Calculated properties

revTPSS predicts that tetragonal Al3 Cu1 Ga2 W2 in P$\bar{4}$m2 has an atomic volume of 14.2 A^3/atom.
r²SCAN+rVV10 predicts that trigonal Po1 Ra3 Se2 in P$\bar{3}$m1 has a main component V$_{zz}$ of the EFG tensor at Po of 9.79 ×10²¹ V/m², an EFG asymmetry (Po) of 0.00, a main component V$_{zz}$ of the EFG tensor at Se of -1.07 ×10²¹ V/m² and an EFG asymmetry (Se) of 0.00.
PET-OMAD-S (machine-learned potential) gives Ca2IrSi in Amm2 a ΔH$_{f}$ of -0.57 eV per atom.
r²SCAN predicts that TiCuGeSi in P4/nmm has a ΔH$_{f}$ of -0.37 eV per atom.
r²SCAN+U gives monoclinic Ca1 Co1 La1 Nb1 O6 in Pc a main component V$_{zz}$ of the EFG tensor at Nb of -1.31 ×10²¹ V/m², an EFG asymmetry (Nb) of 0.81, a magnitude of the Nb quadrupole coupling constant of 10.1 MHz and a highest zero-field quadrupole resonance frequency of the Nb nuclei of 1.59 MHz.
GGA-PBEsol gives Fe8Ga in I4/mmm a lowest ω$_{opt}$(Γ) (< 0 if imaginary) of 112.6 cm^-1.
HSE predicts that hexagonal Al3 Gd1 Pd2 in P6/mmm has a ΔH$_{f}$ of -0.97 eV per atom.
r²SCAN predicts that tetragonal Ca1 Cu1 Si2 Zn1 in I$\bar{4}$m2 has a reflectance trough wavelength of 610 nm and a reflectivity at the dip wavelength of 41 %.
HSE gives ZnIn2TiO6 in R3 a calculated energy gap of 4.00 eV.
r²SCAN predicts that hexagonal Bi1 N3 Y4 in P6$_{3}$/mmc has a ħω_p of 4.31 eV, a root-mean-square Fermi velocity of 6.84 ×10⁵ m/s, a bulk resistivity × electron mean free path of 19.1 ×10⁻¹⁶ Ω m², an ω$_{p}$,min of 1.86 eV, a highest plasma frequency ω$_{p}$ in any direction of 5.11 eV and a ρλ product along the best axis of 13.8 ×10⁻¹⁶ Ω m².
r²SCAN + SOC predicts that tetragonal Pt6 V1 Zr1 in P4/mmm has a spin magnetization of 0.15 T.
r²SCAN predicts that tetragonal ordered MgS$_{0.5}$Se$_{0.25}$Te$_{0.25}$ in P4mm has an atomic volume of 20.9 A^3/atom.
r²SCAN gives the 193Ir Mössbauer spectrum of La8Ir3Au3N in R-3m a δ(Ir) relative to metallic Ir of 3.57 mm/s.
r²SCAN+U+rVV10 gives orthorhombic Cl5 Mn2 Na1 in Cmcm an energy above the ground-state hull of 143 meV per atom and a density of 2.28 g/cm3.
r²SCAN + SOC gives electrons in Na₃BiO(OH)₄·2H₂O in P1̄, #2 a thermoelectric power at room temperature and a carrier density of 1e+18 cm⁻³ of -635 uV/K, a thermoelectric power at room temperature and a carrier density of 1e+19 cm⁻³ of -436 uV/K, a thermoelectric power at room temperature and a carrier density of 1e+20 cm⁻³ of -239 uV/K and a thermoelectric power at room temperature and a carrier density of 1e+21 cm⁻³ of -57 uV/K.
r²SCAN+rVV10 predicts that tetragonal Bi1 In2 Ir1 La1 in P4/mmm has a density of states at the Fermi level of 0.62 per eV per atom.
r²SCAN+U shifted to the HSE06 gap predicts that YMnFeO5 in Pbam has a calculated absorption onset relative to the band gap of 1.02 eV, a photon energy at which the direct absorption coefficient reaches 10 μm⁻¹ of 3.70 eV, a coefficient of direct absorption for 589 nm light of 0.00 per μm and a η$_{max}$ of an ideal 0.5 μm thick solar cell (direct transitions only) of 1.2 %.
r²SCAN+rVV10 predicts that monoclinic Ag1 Bi1 Na1 Rb1 in P2$_{1}$/m has an energy above the ground-state hull of 13 meV per atom, an energy of cohesion of 2.28 eV per atom, a density of 5.48 g/cm3 and a SOC-corrected formation energy of -0.348 eV per atom.
rev-vdW-DF2 gives rhombohedral Bi2 S2 Se1 in R$\bar{3}$m a bulk modulus B$_{0}$ of 40 GPa.
HSE06+BSE predicts that CaSnF6 in Fm-3m (at 4 GPa) has a binding energy of the first direct exciton of 3.047 eV, an energy of the first bright exciton of 6.102 eV and a refractive index at 589 nm including excitonic effects of 1.445.
r²SCAN+U predicts that hexagonal Ba3 Hf1 Mn2 O9 in P6$_{3}$/mmc has a bulk modulus B$_{0}$ of 147 GPa.
r²SCAN gives monoclinic B2 Ir1 Pd3 in Pm a ħω_p of 4.81 eV, a root-mean-square Fermi velocity of 6.86 ×10⁵ m/s, a bulk resistivity × electron mean free path of 15.0 ×10⁻¹⁶ Ω m², an ω$_{p}$,min of 3.59 eV, a highest plasma frequency ω$_{p}$ in any direction of 5.54 eV and a ρλ product along the best axis of 11.2 ×10⁻¹⁶ Ω m².
r²SCAN+rVV10 predicts that trigonal Ba2 I2 Po1 in P$\bar{3}$m1 has a m$_{e}$* of 0.50 m0.
HSE predicts that a (311)-oriented film of silver (thickness ≈ 10 Å) has a near-Fermi-level density of states (DOS, window half-width ≈ 0.2 eV) of 0.231 states/eV per atom.